Calculated properties

formula  case  functional  remark  result
amorphous Si$_2$N$_2$O  Mg interstitial ($\mathrm{Mg_{i}}$)  hybrid DFT (HSE06)  this method failed its lab check in oxides; a learned potential made the glass  σ[ε(+2/0)] over sites, level referenced to the VBM 0.33 eV
amorphous Si$_4$N$_2$O$_5$  Ag interstitial ($\mathrm{Ag_{i}}$)  hybrid DFT (HSE06)  this method failed its lab check in oxides; a learned potential made the glass; HSE06 spreads holes too much in silica  σ[ε(+1/0)] over sites, level referenced to the VBM 0.26 eV; σ[ε(0/-1)] over sites, level referenced to the VBM 0.83 eV; σ[ε(+1/-1)] over sites, level referenced to the VBM 0.48 eV
amorphous Hf$_2$Si$_2$N$_2$O$_5$  H interstitial ($\mathrm{H_{i}}$)  hybrid DFT (HSE06)  this method failed its lab check in oxides; a learned potential made the glass  σ[ε(+1/-1)] over sites, level referenced to the VBM 0.14 eV
amorphous SiO2  As on Si's site  hybrid DFT (HSE06)  this method failed its lab check; a learned potential made the glass; HSE06 spreads holes too much in silica  σ[ε(+1/0)] over sites, level referenced to the VBM 0.28 eV; σ[ε(0/-1)] over sites, level referenced to the VBM 0.06 eV; σ[ε(+1/-1)] over sites, level referenced to the VBM 0.13 eV